Simulation summary

r²SCAN+U run on CrTiO4 (#65) finished: cell volume V (Z = 2) = 120.7 Å³
r²SCAN+rVV10 run on ZrBr4 (#29) finished: unit cell volume (20 atoms) = 640.0 Å³
GFN1-xTB (tight binding) run on ordered Al0.75In0.25P0.75As0.25 (#38) finished: volume of the unit cell = 361.7 Å³, number of atoms in the cell = 16
LDA run on Sc3Ga (#139) finished: unit cell volume (8 atoms) = 155.0 Å³, volume per atom = 19.38 Å³